## CuGa3As2Se2 in P-4m2
DFT-r2SCAN results
cell volume: 178.4 Å³
number of atoms in the cell: 8

## Sr2BiI in Imma
SevenNet-0 (machine-learned potential) results
conventional cell volume: 1262 Å³
number of atoms in the cell: 32
volume per atom: 39.43 Å³

## MgZn5As4 in P-42m
DFT-PBE results
cell volume: 215.1 Å³
number of formula units Z: 1
volume per atom: 21.51 Å³

## scheelite-type barium tungsten oxide in I41/a
r2SCAN+D4 results
conventional cell volume: 399.6 Å³
number of formula units Z: 4
volume per atom: 16.65 Å³